Ca3PbH2 [No. 63] by r²SCAN+SOC → spin-orbit-induced spin splitting in the valence band 0.00 meV, valence-band spin-splitting coefficient α 0.00 eV Å, SOC-induced conduction-band spin splitting 0.00 meV, spin-splitting coefficient α for conduction electrons 0.00 eV Å
CsAg2AsO4 [No. 121] by r2SCAN → valence-band separation Ev1 − Ev2 0.55 eV
CaAl2SiO6 [No. 9], calculated at 300 K by r2SCAN → 50% thermal conductivity accumulation frequency 93 cm-1, 90% thermal conductivity accumulation frequency 269 cm-1
RbIn3Br4 [No. 65] by r²SCAN+rVV10 → occupied Br 4p band centre relative to the VBM -2.99 eV
Rb2KRhF6 [No. 225], holes by HSE06+SOC (remark: The holes are so heavy that they may hop rather than move in bands, which the calculation assumes) → thermopower at 900 K for a doping level of 1e+18 cm⁻³ 854 μV/K, thermopower at 900 K for a doping level of 1e+19 cm⁻³ 656 μV/K, thermopower at 900 K for a doping level of 1e+20 cm⁻³ 458 μV/K, thermopower at 900 K for a doping level of 1e+21 cm⁻³ 258 μV/K
CuScSeS [No. 12], conduction electrons by HSE06+SOC → thermopower at 300 K for a doping level of 1e+18 cm⁻³ -605 μV/K, thermopower at 300 K for a doping level of 1e+19 cm⁻³ -406 μV/K, thermopower at 300 K for a doping level of 1e+20 cm⁻³ -210 μV/K, thermopower at 300 K for a doping level of 1e+21 cm⁻³ -56 μV/K
MgAu7 [No. 139] by r2SCAN → elastic stiffness constant C11 166 GPa, elastic stiffness constant C12 127 GPa, elastic stiffness constant C13 127 GPa, elastic stiffness constant C33 170 GPa, elastic stiffness constant C44 37.3 GPa, elastic stiffness constant C66 35.6 GPa
scandium sesquitelluride [No. 70] by HSE06 → theoretical minimum vertical gap between the valence and conduction bands 0.69 eV, density 5.21 g/cm^3, formation energy with respect to competing phases -64 meV/atom [lab value: Sc2Te3 (hexagonal): density 5.29 g/cm³ (298 K)]
SrNiOS [No. 129] by r²SCAN shifted to the HSE06 gap → RI (long-wavelength limit) 2.13, electronic dielectric constant 4.54, refractive index n (λ = 589 nm) 2.20, double refraction at long wavelengths 0.015, birefringence value (Δn) at λ = 589 nm 0.025, photon energy hν at the 1 per micron onset of direct absorption 3.31 eV
BaAu2Te2 [No. 166], temperature: 300 by Boltzmann equation in PET-MAD, on a structure that the potential relaxed and DFT didn't → phonon ⟨Γ/ω⟩ at 300 K (MLIP, BTE) 8.50 %
C8H10N2 [No. 14], at 8 gigapascals by r²SCAN+D3(BJ) → theoretical band gap 5.64 eV
Ti4NbFe [No. 12] by r2SCAN → magnetic moment 0.12 Bohr magnetons per atom
molybdenum oxide trifluoride [No. 8] by r²SCAN+U+rVV10 → ΔEf -2.49 eV per atom
HgCd3S3Te [No. 160] by PBEsol → atomic volume 27.1 Å^3/atom
Ti6AgAu [Pm-3], 1 + 1 superlattice by PET-OMAD-S (machine-learned potential) → θD from the mean sound velocity 387.7 K
SrPtWO6 [No. 149] by r2SCAN → elastic stiffness constant C11 206 GPa, elastic stiffness constant C12 114 GPa, elastic stiffness constant C13 69.3 GPa, elastic stiffness constant C33 103 GPa, elastic stiffness constant C44 40.1 GPa, elastic stiffness constant C15 11.9 GPa